{"formula": "Y6Si2AsS3", "sg": "C2/m", "xc": "DFT-r2SCAN", "density of states at the Fermi energy [per eV per atom]": 0.18}
{"formula": "Sr3AlSn2", "sg": "Pnma", "xc": "DFT-r2SCAN", "density of states at the Fermi energy [per eV per atom]": 0.19}